Crystal & Symmetry & Theory & Width of hyperbolic range [eV] & Mean interband ε2 from 800 to 2500 nm \\
\hline
ScCuIn5 & P4/mmm & r²SCAN & 0.00 & 49 \\
InGa₈ & #139 & r²SCAN & 0.00 & 57 \\